{"formula": "Ba4 I3 P1", "sg": "Cmmm, #65", "xc": "r²SCAN+rVV10", "electronic DOS at the Fermi energy [per eV per atom]": 0.40}
{"formula": "V2Cr2C3", "sg": "C2/m", "xc": "r²SCAN", "largest sphere-integrated spin magnetic moment [μ_B]": 1.39}
{"formula": "Ca1 O11 V4", "sg": "Cmcm, #63", "xc": "r²SCAN", "modulus of rigidity [GPa]": 20, "Young modulus [GPa]": 50}
{"formula": "F-43m ZnSe(110) on Fm-3m PbSe(100)", "xc": "r²SCAN+rVV10 with HSE06 band edges", "hole barrier from ZnSe into PbSe [eV]": -1.06}
{"formula": "O2 Zr1", "sg": "P42/nmc, #137", "case": "W_Zr", "xc": "DD-RSH-CAM", "(-3/-4) transition level above the valence band [eV]": 5.80, "(-3/-4) transition level below the conduction band [eV]": 0.85}
{"formula": "Ir2 La5 O12", "sg": "C2/m, #12", "xc": "r²SCAN", "unsigned on-site spin magnetic moment (Ir, w/ SOC) [μ_B]": 0.50}
{"formula": "Mg1 Pt8 Rh2", "sg": "C2/m, #12", "xc": "r²SCAN", "unsigned on-site spin magnetic moment (Rh, w/ SOC) [μ_B]": 0.22, "net spin moment μS from a spin-orbit calculation [μB per formula unit]": 0.85}
{"formula": "Hf1 Ni4 Pt1", "sg": "F-43m, #216", "case": "Au_Pt, substitution level 1/4", "xc": "HISS", "DOS within ~0.4 eV of EF [states/eV per atom]": 0.502}